[r2SCAN+rVV10] Ca4MnSe5 in R-3m: conventional cell volume (hexagonal axes) = 735.3 Å³, number of formula units Z = 3
[DFT-PBEsol] Al2Fe9Ga in P-3m1: unit cell volume (12 atoms) = 140.0 Å³, volume per atom = 11.66 Å³
[DFT-PBEsol] AgCaNRhSr in Pmmm: unit cell volume = 100.5 Å³, number of atoms in the cell = 5, volume per atom = 20.10 Å³
[DFT-r2SCAN] AlMoNi14 in P4/mmm: unit-cell volume = 174.4 Å³, number of formula units Z = 1, volume per atom = 10.90 Å³